Computed values

## CaTaNO₂ [P4mm, tetragonal]
DFT-PBEsol results
elastic stiffness c44: 59.72 GPa
VRH Poisson's ratio: 0.296
polycrystalline longitudinal sound velocity: 5.587 km s⁻¹
speed of sound (shear waves, polycrystal): 3.007 km s⁻¹
Debye temperature from elastic constants: 424.4 K

## C₁₀H₁₄MnN₄O₈ [P1̄, triclinic]
r²SCAN+rVV10 results
shear modulus: 8.7 GPa
Young's modulus E: 22.8 GPa
Poisson's ratio ν: 0.31
density: 1.84 g/cm3
bulk modulus B: 16.1 GPa
universal anisotropy index A^U: 4.1